Simulation summary

When Na6Ni3MnSb2O12 in P2, no. 3 is calculated with r²SCAN+U, the me* is 0.40 m₀.
We ran r2SCAN on Ba2HfTaS6 in R-3m, no. 166 and found that its D_calc is 5.65 g/cm³.
When SrBe3O4 in P-62c is calculated with derived from the RPA on the volume (on r²SCAN's orbitals), the RPA mass density is 3.65 g/cm³.
We ran r2SCAN on HgPbS2 in P-4m2 and found that its D_calc is 6.402 g/cm³, its mean NN distance is 2.652 Å, its mean interatomic distance between mercury and its 4 nearest neighbouring atoms is 2.589 Å and its mean interatomic distance between lead and its 4 nearest neighbouring atoms is 2.841 Å.
When Ca2Zn3GaAl4 in P-4m2, no. 115 is calculated with r2SCAN, the modulus of rigidity (G) is 38.9 GPa, the tensile modulus is 97.4 GPa, the Poisson ratio is 0.25, the D_calc is 3.90 g/cm³, the bulk modulus under hydrostatic loading is 65.7 GPa and the A^U is 0.19.
When CaSnSi4O10 in P4/ncc, no. 130 is calculated with r2SCAN, the me* is 0.89 m₀.
When Ba2HgBiSb in P21/m, no. 11 is calculated with HSE06, the speed of sound (shear waves, polycrystal) is 1.443 km/s and the θD from the mean sound velocity is 140.9 K.
When p-type conduction in CuScTiS4 in Imma, no. 74 is calculated with r²SCAN+SOC (remark: The undoped crystal's own electrons and holes change the coefficient by 10 μV/K or more up to 10²⁰ per cm³ at 300 K, up to 10²⁰ at 600 K and up to 10²⁰ at 900 K, and the second set's often at heavier doping and lower temperature too. Those values hang on the overlap, and on giving electrons and holes the same relaxation time. r2SCAN can close a real gap. HSE06 gives these bands a gap of 0.34 eV), the Seebeck coefficient α for a doping density of 1e+18/cm³ at 300 K is 22 μV K⁻¹, the Seebeck coefficient α for a doping density of 1e+19/cm³ at 300 K is 36 μV K⁻¹, the Seebeck coefficient α for a doping density of 1e+20/cm³ at 300 K is 91 μV K⁻¹ and the Seebeck coefficient α for a doping density of 1e+21/cm³ at 300 K is 44 μV K⁻¹.
We ran r²SCAN+rVV10 on LiNp2Cl11 in Ibam and found that its EFG tensor eigenvalue Vzz for Li is 0.166 ×10²¹ V/m², its asymmetry parameter η of the Li EFG tensor is 0.28, its absolute value of eQV_zz/h at the lithium nucleus is 0.160 MHz and its highest zero-field quadrupole resonance frequency of the Li nuclei is 0.081 MHz.
When Cs2Bi4Se7 in P21/m is calculated with HSE06, the theoretical smallest direct band-gap energy Eg,dir is 1.25 eV.
When BaCdSe2 in P63/mmc, no. 194 is calculated with HSE06, the theoretical smallest direct gap is 1.923 eV.
We ran r²SCAN+rVV10 on BaBi2F12 in P1, no. 1 and found that its elastic stiffness C11 is 30.6 GPa, its elastic stiffness C12 is 13.2 GPa, its elastic stiffness C13 is 12.2 GPa, its elastic stiffness C22 is 38.6 GPa, its elastic stiffness C23 is 22.1 GPa and its elastic stiffness C33 is 41.5 GPa.
We ran r2SCAN on the (201) surface of Y4CuS3 in Cmmm and found that its workfunction is 2.9 eV.
We ran r2SCAN on Mn3Co4Al in Im-3m, no. 229 and found that its theoretical Eg is 0.0 eV.
When Rb3Ce2ScTe6 in C2/m, no. 12 is calculated with r²SCAN+rVV10, the electron effective mass m* along a direction tilted 3° from the reciprocal axis a* is 4.7 m₀, the effective mass of electrons along the crystallographic b axis is 4.8 m₀ and the effective mass mn* for electrons 3° away from the c axis is 6.3 m₀.
When a crystalline MoAlN2 electrode on a-HfSiO4, with 2 interfacial O atoms per nm² is calculated with r²SCAN with HSE06 band edges (remark: a learned potential made the glass; doubtful), the p-SBH is 4.161 eV.
When Zr2TiAu in P4/mmm, no. 123 is calculated with r2SCAN, the lowest zone-center optical phonon frequency (negative if imaginary) is 88.51 cm^-1.
We ran HSE06 on SrMg2PAs in P3m1 and found that its theoretical smallest direct gap is 2.632 eV.
We ran r2SCAN on Hf4Pd2In5 in P2/m, no. 10 and found that its product of resistivity and electron mean free path along the least favourable axis is 34.1 ×10⁻¹⁶ Ω m².
When CaCoPtGe2 in I-4m2 is calculated with r2SCAN, the g(EF) is 0.34 per eV per atom.
When Hg2SnSiP4 in I-4, no. 82 is calculated with r2SCAN, the elastic stiffness C16 is 0.9 GPa.
We ran r2SCAN on Zn3TiO5 in Pmma, no. 51 and found that its D_calc is 5.43 g/cm³, its signed distance to the hull of all other phases (positive above) is 36 meV atom⁻¹ and its cohesive energy Ec is 4.76 eV/atom.
When Sn2HfH8 in C2/m, no. 12 is calculated with HSE06, the theoretical Eg is 0.0 eV.
We ran r²SCAN+rVV10 on a neutral H vacancy in C20H12CuN2O4 in C2/c (site 8f at 0.16 0.19 0.4, H-rich) and found that its formation energy before relaxation is 2.63 eV and its net magnetic moment change Δμ is -1 μB.
We ran r²SCAN+rVV10 on P42/mnm MgF2(110) on I41/amd LuPO4(100) and found that its work per unit area to separate the interface into two free surfaces is 0.570 J m⁻², its shortest nearest-neighbor distance across the interface is 2.16 Å and its interface dipole Δ is 0.568 eV.
When BaCu3InS4 in Ama2 is calculated with r2SCAN, the V/N is 21 Å³/atom.
When Pb_Bi in SrBi2O4 in C2/m, no. 12 (Wyckoff position 4i (0.42, 0, 0.73), at the chemical potential limit that most favours the defect) is calculated with r²SCAN+rVV10 with HSE06 band edges, the ΔEf(q = +1) with the Fermi energy at the VBM is -0.19 eV, the ΔEf(q = 0) with the Fermi energy at the VBM is 1.00 eV and the ΔEf(q = -1) with the Fermi energy at the VBM is 2.21 eV.
We ran PBEsol on HfZr5C3N3 in P3m1 (remark: without LO-TO splitting) and found that its highest phonon wavenumber at q = 0 (without LO–TO splitting) is 678 cm^-1.
We ran r2SCAN on CrNb3Se6 in P1 and found that its total magnetic moment per atom is 0.3 Bohr magnetons per atom.
We ran HSE06 on Sr3SeF3 in R-3 and found that its theoretical smallest direct band-gap energy Eg,dir is 1.59 eV and its theoretical electronic band gap Eg with SOC included is 1.32 eV.
We ran r2SCAN on KGd2NbO6 in C2/m, no. 12 and found that its mean K Bader volume is 17.1 Å3, its mean Gd Bader volume is 14.6 Å3, its mean Nb Bader volume is 10.3 Å3 and its mean O Bader volume is 14.5 Å3.
We ran r²SCAN+rVV10 with HSE06 band edges on Fm-3m GeTe(110) on R-3m B6As(10-11) and found that its VBM of GeTe relative to B6As is 1.93 eV and its CBM of GeTe relative to B6As is -1.18 eV.